Crystal & Space group & Theory & Bulk modulus B$_0$ [GPa] \\
\hline
Ag$_2$Te$_2$S & C2/m, No. 12 & r²SCAN+rVV10 & 52 \\
AgNi$_2$VS$_4$ & P$\bar{4}$2m, No. 111 & MACE-MPA-0 (machine-learned potential) & 28 \\